DFT results

tetragonal ZnTi4N5 [I4/m] by r2SCAN → shear modulus of elasticity 181 GPa, modulus of elasticity 446 GPa
SrGdFe4C4 [P4/mmm] by r2SCAN → worst-axis ρ0λ 43.3 ×10⁻¹⁶ Ω m², transport spin polarization 0.0 %
hexagonal ScNi3Si2 [P6/mmm] by r2SCAN → mean imaginary dielectric constant ε₂ due to interband transitions at wavelengths of 800 to 2500 nm 25
SrFe2Si2 [Fddd] by r2SCAN → electric field gradient (EFG) Vzz at silicon nuclei 5.66 ×10²¹ V/m², EFG asymmetry parameter η at the Si site 0.58
alpha-CF4 [C2/c], at 1 GPa by HSE06+BSE → binding energy Eb of the lowest-energy direct exciton 3.374 eV, energy of the first bright exciton 9.787 eV, index of refraction n at a wavelength of 589 nm accounting for electron-hole attraction 1.366
ICl3 [P21/c], O on Cl's site, site 4e at 0.25 0.75 0.3 by HSE06 → E(+/0) - E_VBM 1.01 eV, E_CBM - E(+/0) 1.88 eV, E(0/-) - E_VBM 1.29 eV, E_CBM - E(0/-) 1.60 eV
tetragonal MgTi4Ru5 [P4/mmm] by r2SCAN → reflectance at 450 nm 60 %, reflectance at 550 nm 59 %, reflectance at 633 nm 55 %, reflectance at 650 nm 55 %
monoclinic ZnMo6Te6 [C2] by r²SCAN+rVV10 → mean Bader basin volume V_Bader of Zn 15.2 Å³, mean Bader basin volume V_Bader of Mo 15.3 Å³, mean Bader basin volume V_Bader of Te 37.0 Å³
Ta2NbSb [P42/mmc] by r2SCAN → elastic modulus c11 375 GPa, elastic modulus c12 102 GPa, elastic modulus c13 108 GPa, elastic modulus c33 354 GPa, elastic modulus c44 70.2 GPa, elastic modulus c66 72.8 GPa
film of rhombohedral GeSb2Te4 (0001) on hexagonal BN (0001) by r²SCAN+rVV10 → work of separation (WoS) 0.28 J m-2, minimum interfacial distance 3.82 angstrom, interfacial dipole 0.26 eV
BaRhPdBi2 [P21/m] by r²SCAN+rVV10 → unscreened Drude plasma energy 3.96 eV, minimum principal-axis bare plasma energy ħω_p,min 2.89 eV, ħω of the lowest plasmon 10.74 eV, −ε′/ε″ (633 nm) 0.42, solar absorptance at zero transmittance 44 %, T_vis of a 10 nm film 50 %
orthorhombic Y2Ru3Si3 [Pmmn] by r2SCAN → formation energy per atom -0.79 eV/atom